Computed values

RbNaSe3 in Cmc21 by r²SCAN+rVV10 => mean Bader effective charge Q<sub>B</sub> of Rb 0.80 e, mean Bader effective charge Q<sub>B</sub> of Na 0.85 e, mean Bader effective charge Q<sub>B</sub> of Se -0.55 e
ordered Ba<sub>2</sub>Sb<sub>0.5</sub>P<sub>0.5</sub> in No. 123 by r²SCAN+rVV10 => mean Bader effective charge Q<sub>B</sub> of Ba 1.10 e, mean Bader effective charge Q<sub>B</sub> of Sb -2.21 e, mean Bader effective charge Q<sub>B</sub> of P -2.08 e